MgPSe3, two-dimensional crystal by r2SCAN+D3(BJ) -> E_vac − E_VBM 6.26 eV
Ba4AsP11 (space group P1, No. 1) by DFT-HSE06 -> min. optical phonon freq. at Γ (imag. as negative) 54.54 1/cm
Fe6CoPt (space group P4/mmm, No. 123) by DFT-r2SCAN -> magnetic moment per atom 2.40 Bohr magnetons per atom
KCuPaTe3 (space group Cmcm, No. 63) by r2SCAN+rVV10 -> average volume of potassium atoms by Bader partitioning 21.9 Å3, average volume of copper atoms by Bader partitioning 16.5 Å3, average volume of protactinium atoms by Bader partitioning 22.7 Å3, average volume of tellurium atoms by Bader partitioning 43.4 Å3
Sr2Sb2O2Se3 (space group C2/m, No. 12) by r2SCAN + SOC (remark: The undoped crystal's own electrons and holes change the coefficient by 10 μV/K or more up to 10¹⁸ per cm³ at 900 K, and the second set's often at heavier doping and lower temperature too. Those values hang on the gap, and on giving electrons and holes the same relaxation time. r2SCAN usually makes a gap too narrow. HSE06 gives these bands a gap of 1.12 eV) -> undoped Seebeck coefficient at 600 K in the density-of-states scattering model 342 uV/K, undoped Seebeck coefficient at 900 K in the density-of-states scattering model 271 uV/K
Pd2AgHg (111) (space group P4/mmm, No. 123) by DFT-r2SCAN -> γ_surf 1.08 J m-2
CaGa2O4 (space group Pna21, No. 33), Ga_Ca center, Wyckoff position 4a (0.18, 0.49, 0.05) by r2SCAN with HSE06 band edges -> number of unpaired electrons in the +1 charge state 0.00, number of unpaired electrons in the 0 charge state 1, number of unpaired electrons in the -1 charge state 0.00
BaLaIO6 (space group P312, No. 149) by r2SCAN shifted to the HSE06 gap -> refractive index perpendicular to the c axis at 589 nm 1.85, refractive index n_c at 589 nm 1.76
AgMgCl3 (space group R-3) by r2SCAN+rVV10 -> atomic volume 21.9 Å³/atom
NaTl2NbSe4 (space group I-4, No. 82) by DFT-HSE06 -> calculated smallest valence-to-conduction band separation at the same k-point 2.50 eV, calculated E_gap with SO coupling 2.34 eV, calculated minimum direct band gap with spin-orbit coupling 2.43 eV
CaAgIn5 (space group P4/mmm, No. 123) by DFT-PBEsol -> min. optical phonon freq. at Γ (imag. as negative) 52.02 1/cm, phonon-induced electrical resistivity parallel to the basal plane at room temperature 15.83 micro-ohm cm, c-axis resistivity due to electron-phonon scattering at room temperature 21.92 micro-ohm cm, electron-phonon coupling constant λ 0.639, electron mean free path (EMFP) at room temperature 7.092 nm
Am5As2O10Cl (space group C2/m, No. 12) by DFT-r2SCAN -> E_hull 1 meV atom⁻¹, energy of cohesion 5.32 eV atom⁻¹, ρ 9.22 g cm⁻³, ΔH_f (incl. SOC) -2.752 eV atom⁻¹
GeMoO4 (space group I41md, No. 109) by MACE-MPA-0 (machine-learned potential) -> elastic tensor component C44 75.52 GPa, maximum phonon frequency at Γ (simulation cell) 672.0 1/cm, Poisson's ratio (Hill) 0.318, speed of sound (longitudinal, polycrystalline) 7.308 km s⁻¹, speed of sound (shear waves, polycrystal) 3.778 km s⁻¹, Debye characteristic temperature from elastic data 564.8 K
Sb4O5Cl2 (space group P21/c, No. 14), hole carriers by r2SCAN + SOC -> thermoelectric power (TEP) at 600 K with doping of 1e+18 per cubic centimetre 529 uV/K, thermoelectric power (TEP) at 600 K with doping of 1e+19 per cubic centimetre 333 uV/K, thermoelectric power (TEP) at 600 K with doping of 1e+20 per cubic centimetre 158 uV/K, thermoelectric power (TEP) at 600 K with doping of 1e+21 per cubic centimetre 86 uV/K
Pd4Cu3Au (space group Pmma, No. 51) by DFT-r2SCAN -> interband part of Im ε(ω) at a photon energy of 3 eV 11, interband part of Im ε(ω) at a photon energy of 5 eV 5.4
V2CuGa (space group P4/mmm, No. 123) by DFT-PBEsol -> (ρλ)_ab 6.376 10⁻¹⁶ Ω m², ρ_0 × λ (∥ c) 14.06 10⁻¹⁶ Ω m²